Crystal & Symmetry & Theory & Result \\
\hline
PdBa$_6$P$_2$ & C2/m & r²SCAN+rVV10 & single-crystal elastic constant C44 5.8 GPa; single-crystal elastic constant C55 9.1 GPa; single-crystal elastic constant C66 7.4 GPa; single-crystal elastic constant C15 2.4 GPa; single-crystal elastic constant C25 2.8 GPa; single-crystal elastic constant C35 4.4 GPa \\
ZnPtSc & Cmcm & DFT-r2SCAN & single-crystal elastic constant C44 52.1 GPa; single-crystal elastic constant C55 74.3 GPa; single-crystal elastic constant C66 51.7 GPa \\
In$_2$Pd$_4$MgY & R$\bar{3}$m & DFT-r2SCAN & single-crystal elastic constant C11 181 GPa; single-crystal elastic constant C12 88.8 GPa; single-crystal elastic constant C13 85.2 GPa; single-crystal elastic constant C33 156 GPa; single-crystal elastic constant C44 29.6 GPa; single-crystal elastic constant C14 -14.6 GPa \\
Ti$_4$GeC$_2$ & Cmcm & DFT-r2SCAN & single-crystal elastic constant C44 115 GPa; single-crystal elastic constant C55 148 GPa; single-crystal elastic constant C66 166 GPa \\